Computed values

Compound, Symmetry, Case, Functional, Remark, Result
CdMg₅S₆, "C2/m, no. 12", "S antisite on the Cd site, defect formation energy minimized over growth conditions", r2SCAN with HSE06 band edges, further charges may be stable, formation energy with the Fermi level at midgap 1.88 eV
zinc-blende GaSb, F-43m, Ga on Sb's site next to a vacancy of Sb, r2SCAN, Ga_Sb–v_Sb(-3) can rearrange into a lower defect; the host may rearrange around Ga_Sb–v_Sb(-3); Ga_Sb–v_Sb can rearrange into a lower defect, transition level ε(−/3−) measured from the VBM 0.45 eV